Q: What does DFT-r2SCAN give for Zr2PTe in P6_3/mmc, #194?
A: The L* value is 69, the CIELAB a* is 0.00, the CIELAB b* is 5 and the C* value in CIELAB color space is 5.